Simulation summary

With DFT-r2SCAN, we obtain for Ta2Ru5IrB [P4/nmm] a net magnetic moment per f.u. of 0.00 Bohr magnetons.